Calculated properties

## Be3MgS3Se (P3m1)
MGGAC results
electron band mass: 0.53 mₑ

## SrInCuS2Se (Cmcm)
AK13 results
electron band mass: 0.46 mₑ

## GaInAl2O6 (P-3m1)
r2SCAN results
electron band mass: 0.30 mₑ

## Mg2PbSnS4 (P2/m)
TASK results
remark: doubtful
electron band mass: 0.35 mₑ

## MnZrNbO6 (P42nm)
r²SCAN+U results
electron band mass: 29.00 mₑ

## TiVO4 (Cm)
r²SCAN+U results
electron band mass: 1.70 mₑ

## CaHgZnS3 (P3m1)
GLLB-SC results
electron band mass: 0.18 mₑ

## K3YSb2O6 (P-3m1)
r2SCAN results
electron band mass: 0.82 mₑ

## TaCl3Br (C2/m)
SCAN results
electron band mass: 2.18 mₑ

## In3(BF4)F2 (Cmcm)
r²SCAN+rVV10 results
electron band mass: 0.77 mₑ

## LiAcPH (P4/nmm)
r2SCAN results
electron band mass: 0.35 mₑ

## WSnO4 (P213)
r2SCAN results
electron band mass: 4.34 mₑ